When FeCu₂I₄ (space group I4̄2m, no. 121) is calculated with BEEF-vdW, the total magnetic moment is 0.00 μB per formula unit.
We ran r2SCAN on Os₃Re₄B₃ (space group P6₃mc, no. 186) and found that its total magnetic moment is 0.00 μB per formula unit.